Computed values

Crystal, Symmetry, System, Method, Adsorption energy of O by r2SCAN [eV], Adsorption energy of OOH by r2SCAN [eV], Adsorption energy of O less that of OOH by r2SCAN [eV]
CuTl2As(0001) surface, "R3m, rhombohedral", -, r2SCAN, 1.392, 3.70, -2.31
AgPtO3(010) surface, "Cmmm, orthorhombic", slab: large, r2SCAN, 2.95, 3.61, -0.65